Calculated properties

We ran DFT-PBEsol on CsGeBiCl6 [P312] and found that its unit cell volume (Z = 1) is 320.1 Å³.
When the Mo-Al compound MoAl [R-3m] is calculated with r2SCAN+rVV10, the unit cell volume (hexagonal axes) is 92.19 Å³ and the number of atoms in the cell is 6.
We ran DFT-PBEsol on Zr3InCN3 [P4/mmm] and found that its unit cell volume is 98.38 Å³, its number of formula units Z is 1 and its volume per atom is 12.30 Å³.
When the barium calcium tin telluride Ba<sub>2</sub>CaSnTe<sub>4</sub> [P2/m] is calculated with MACE-MPA-0 (machine-learned potential), the unit cell volume (8 atoms) is 306.5 Å³.